Simulation summary

At the r2SCAN+D4 level, monoclinic CdSb2S3Br2 (space group C2/m, monoclinic) shows a minimum splitting between the top two valence bands near the VBM of 0.06 eV, a minimum eigenvalue of the hole effective-mass tensor of 1.31 m_e, a mh* along the heaviest direction of 7.66 m_e, a splitting between the top two valence bands at the VBM of 0.19 eV, a ratio of maximum to minimum in-plane electron effective mass of 8.1 and a conduction-band effective mass in the lightest intralayer direction of 0.16 m_e.

At the r2SCAN+D4 level, ScTeI (space group P21/m) shows a minimum splitting between the top two valence bands near the VBM of 0.02 eV, a minimum eigenvalue of the hole effective-mass tensor of 0.45 m_e, a mh* along the heaviest direction of 1.16 m_e, a splitting between the top two valence bands at the VBM of 0.09 eV, an in-plane m*h,max/m*h,min of 2.6 and a lightest in-plane hole effective mass of 0.45 m_e.

At the r2SCAN+D4 level, NbSeBr (space group C2/m) shows a minimum splitting between the top two valence bands near the VBM of 0.07 eV, a minimum eigenvalue of the hole effective-mass tensor of 0.48 m_e, a mh* along the heaviest direction of 30.39 m_e, a splitting between the top two valence bands at the VBM of 0.24 eV, a magnitude of the exchange splitting of the conduction band edge of 0.00 eV and a depth of the highest opposite-spin valence state below the valence band maximum of 0.00 eV.

According to r2SCAN+D4, trigonal AgI (space group P-3m1, trigonal) has a minimum splitting between the top two valence bands near the VBM of 0.00 eV, a minimum eigenvalue of the hole effective-mass tensor of 1.94 m_e, a mh* along the heaviest direction of 2.26 m_e, a splitting between the top two valence bands at the VBM of 0.00 eV and an average in-plane electron effective mass of 0.31 m_e.